DFT results

Q: What does r2SCAN meta-GGA give for O6 Pb1 Sn1 Sr2 in P21/c?
A: The unit cell volume (Z = 2) is 280.0 Å³ and the volume per atom is 14.00 Å³.

Q: What does r2SCAN meta-GGA give for Cd5 S4 Se1 Te1 Zn1 in Pm?
A: The unit cell volume is 316.8 Å³ and the number of atoms in the cell is 12.

Task: estimate the DFT (PBE) result for NaCl-type HfC.
Answer: unit-cell volume (8 atoms) 101.1 Å³

Q: What does DFT (PBE) give for vacancy-ordered double perovskite Cs2ZrCl6?
A: The cell volume V is 1250 Å³, the number of formula units Z is 4 and the volume per atom is 34.72 Å³.

Task: estimate the r2SCAN meta-GGA result for CoB in Cmcm.
Answer: unit cell volume 61.08 Å³ and number of atoms in the cell 8

Q: What does rVV10 give for C14H24Ge2 in C2/m?
A: The unit-cell volume (Z = 2) is 768.5 Å³.

Q: What does rev-vdW-DF2 give for AlBN2 in P-4m2?
A: The cell volume V (4 atoms) is 32.66 Å³.

Q: What does r2SCAN meta-GGA give for Co5 W1 in P-62m?
A: The unit cell volume is 67.92 Å³ and the number of atoms in the cell is 6.